Computed values

compound & symmetry & system & method & result \\
\hline
PbCl2-type ThS2 & Pnma & electrons & r²SCAN with spin–orbit coupling & maximum S²σ/τ at 300 K 3.8 ×10¹⁰ W/(m K² s); maximum S²σ/τ at 600 K 9.8 ×10¹⁰ W/(m K² s); maximum S²σ/τ at 900 K 17 ×10¹⁰ W/(m K² s) \\
trigonal Cs2 Ga2 O7 Sb2 & P$\bar{3}$m1 & - & DFT-r2SCAN & E_above_hull 0.0 meV/atom; cohesion energy 4.31 eV/atom; D$_{calc}$ 4.74 g/cm^3; formation energy per atom including spin-orbit coupling -1.842 eV/atom \\
hexagonal Li1 P1 Sr1(10$\bar{1}$1) surface & P6$_{3}$/mmc & - & DFT-r2SCAN & valence band maximum below the vacuum level 2.6 eV \\
KTlTiF6 & P312 & - & DFT-r2SCAN & electron occupation of the 3p subshell per potassium atom 6.0; band center ε_3p − E$_{VBM}$ of occupied K states -10.31 eV; electron occupation of the 6s subshell per thallium atom 1.9; band center ε_6s − E$_{VBM}$ of occupied Tl states -1.39 eV; electron occupation of the 6p subshell per thallium atom 0.3; band center ε_6p − E$_{VBM}$ of occupied Tl states -2.87 eV \\
orthorhombic sodium tetrachloromercurate(II) (Na$_{2}$HgCl$_{4}$) & Cmmm & - & HSE06+BSE & binding energy of the first direct exciton 1.392 eV \\
trigonal Ca1 Cs3 Cu2 F9 & P$\bar{3}$m1 & - & DFT-HSE06 & largest sphere-integrated Cu moment magnitude 0.86 μ_B \\
cubic Fe11 Si5 & Pm$\bar{3}$m & - & PBEsol+DMFT at 600 K with a fixed double counting & magnetic-ion character at the poorer band edge in DMFT, set to 0 if gapless or if a wide band determines the gap 0.00 %; mean long-time local moment on iron in dynamical mean-field theory 0.93 μ_B \\
Sc2MnPtC & P4/mmm & - & DFT-r2SCAN & shear elastic modulus 81.9 GPa; Young's modulus 204 GPa; Poisson ratio 0.24; D$_{calc}$ 7.58 g/cm^3; bulk modulus (K) 133 GPa; universal anisotropy index A^U 0.33 \\